Calculated properties

ordered In0.75Al0.25As [No. 8], P1 ordering, 46% unlike pairs / DFT-r2SCAN / energy relative to the Cm ordering -5.478 meV/atom